Compound; Space group; Method; Result
Zr4CoAg; P4/mmm; DFT (r2SCAN); "energy above the hull (EAH) 4 meV/atom; cohesive energy of the solid 5.21 eV per atom; N(E_F) 0.50 per eV per atom; bare electronic specific heat coefficient γ 7.08 mJ/(mol K²); crystallographic density D_x 7.36 g cm⁻³"
Rb3AgMn2Cl9; P-3m1; r²SCAN+U+rVV10; "energy above the hull (EAH) 2 meV/atom; N(E_F) 0.13 per eV per atom; bare electronic specific heat coefficient γ 4.8 mJ/(mol K²); crystallographic density D_x 3.46 g cm⁻³"